Computed values

Calculations on monolayer MoSSe (S side down) on Hf(10-10) with r2SCAN+rVV10 (remark: the sheet didn't stay whole) yield a unrelaxed work of separation of 6.15 J/m², a spacing of 1.30 Å, a work function of the contact of 4.00 eV and a change of vacuum level on adding the sheet of 0.679 eV.
With r2SCAN+rVV10, we obtain for the ML WSSe (S side down)/Y (0001) interface a unrelaxed work of separation of 1.91 J/m², a spacing of 2.29 Å, a work function of the contact of 3.33 eV and a change of vacuum level on adding the sheet of 0.689 eV.
Calculations on monolayer GaTe on HfTe2 with r2SCAN+rVV10 yield a unrelaxed work of separation of 0.243 J/m², a spacing of 3.61 Å, a work function of the contact of 4.89 eV and a change of vacuum level on adding the sheet of -0.108 eV.
With r2SCAN+rVV10, we obtain for the ML GeSe/Os (10-10) interface (remark: the sheet didn't stay whole) a unrelaxed work of separation of 3.590 J/m², a work function of the contact of 5.178 eV and a change of vacuum level on adding the sheet of -0.559 eV.
With r2SCAN+rVV10, we obtain for the ML MoSSe (S side down)/CoSi<sub>2</sub> (111) interface a unrelaxed work of separation of 0.420 J/m², a spacing of 2.873 Å, a work function of the contact of 5.274 eV and a change of vacuum level on adding the sheet of -0.810 eV.
With r2SCAN+rVV10, we obtain for the ML BiOBr/Pt (100) interface a unrelaxed work of separation of 0.712 J/m², a spacing of 2.603 Å, a work function of the contact of 5.829 eV and a change of vacuum level on adding the sheet of -1.183 eV.
Calculations on the ML α-In<sub>2</sub>Se<sub>3</sub> (octahedral In down)/Cu (111) interface with r2SCAN+rVV10 yield a unrelaxed work of separation of 1.234 J/m², a spacing of 2.208 Å, a work function of the contact of 5.077 eV and a change of vacuum level on adding the sheet of -1.104 eV.
Calculations on the ML InSe/Os (10-10) interface with r2SCAN+rVV10 (remark: the sheet didn't stay whole) yield a unrelaxed work of separation of 3.50 J/m², a spacing of 1.93 Å, a work function of the contact of 5.12 eV and a change of vacuum level on adding the sheet of -0.0663 eV.
With r2SCAN+rVV10, we obtain for the ML PtTe<sub>2</sub>/Td-MoTe<sub>2</sub> interface a unrelaxed work of separation of 0.257 J/m², a spacing of 3.521 Å, a work function of the contact of 4.813 eV and a change of vacuum level on adding the sheet of -0.050 eV.
With r2SCAN+rVV10, we obtain for the ML WSe<sub>2</sub>/ZrSiSe interface a unrelaxed work of separation of 0.291 J/m², a spacing of 3.45 Å, a work function of the contact of 4.96 eV and a change of vacuum level on adding the sheet of 0.00608 eV.
Calculations on the ML ZrNCl/Zr (10-10) interface with r2SCAN+rVV10 (remark: the sheet didn't stay whole) yield a unrelaxed work of separation of 1.22 J/m², a spacing of 2.40 Å, a work function of the contact of 3.83 eV and a change of vacuum level on adding the sheet of 0.619 eV.
Calculations on the ML antimonene/Nb<sub>2</sub>CS<sub>2</sub> interface with r2SCAN+rVV10 yield a unrelaxed work of separation of 0.302 J/m², a spacing of 3.261 Å, a work function of the contact of 5.949 eV and a change of vacuum level on adding the sheet of -0.903 eV.
With r2SCAN+rVV10, we obtain for the ML arsenene/Ir (110) interface (remark: the sheet didn't stay whole) a unrelaxed work of separation of 3.005 J/m², a spacing of 2.011 Å and a work function of the contact of 4.909 eV.
Calculations on the ML GaSe/ZrN (100) interface with r2SCAN+rVV10 (remark: the sheet didn't stay whole) yield a unrelaxed work of separation of 1.22 J/m², a spacing of 2.89 Å, a work function of the contact of 2.20 eV and a change of vacuum level on adding the sheet of 1.66 eV.
Calculations on the ML BiOCl/Ti (10-11) interface with r2SCAN+rVV10 (remark: the sheet didn't stay whole) yield a unrelaxed work of separation of 4.485 J/m², a spacing of 1.769 Å, a work function of the contact of 4.313 eV and a change of vacuum level on adding the sheet of 1.039 eV.